Calculated properties

Sc4In2O9 in P-3c1, (01-12) face / DFT-r2SCAN / surface energy: 1.33 J/m2
Ca2Nb2O7 in Fd-3m, (110) face / DFT-r2SCAN / surface energy: 1.43 J/m2
ScAlO3 in R3m, (01-18) face / DFT-r2SCAN (remark: may be polar) / surface energy: 1.54 J/m2
Mg2V4O9 in C2/c, (110) face, terminated by a half-occupied layer of Mg2O3 over V2O3 / DFT-r2SCAN / surface energy: 1.55 J/m2
BaLaCuS3 in Pnma, (012) face / DFT-r2SCAN / surface energy: 0.60 J/m2
SrAl2H2 in P-3m1, (0001) face, terminated by a half-occupied layer of Sr over H / DFT-r2SCAN / surface energy: 0.75 J/m2
Y2Rh2IrAuHg2 in Pmmm, (010) face / r2SCAN+rVV10 / surface energy: 1.71 J/m2
AgHg2BS4 in Pmn21, (210) face / r2SCAN+rVV10 / surface energy: 0.38 J/m2
Zr6Pd16Si7 in R3m, (11-20) face / DFT-r2SCAN / surface energy: 1.55 J/m2
LuTa7O19 in P-6c2, (10-11) face / DFT-r2SCAN / surface energy: 1.41 J/m2
PdTeI2 in P-1, (001) face / r2SCAN+rVV10 / surface energy: 0.16 J/m2
TiRh2Pt5BeSi in I4mm, (105) face / DFT-r2SCAN / surface energy: 2.35 J/m2
Sr2Cu6As5 in I4/mmm, (001) face / DFT-r2SCAN / surface energy: 0.70 J/m2
KLiS in P4/nmm, (100) face, 8.5 Å thick film / DFT-PBEsol / surface energy: 0.46 J/m2
NdAlO3 in I4/mcm, (211) face / DFT-r2SCAN / surface energy: 1.75 J/m2
AgCu2TaS4 in P-42m, (001) surface, ending in half a plane of Ag over 2 S / DFT-r2SCAN / surface energy: 0.40 J/m2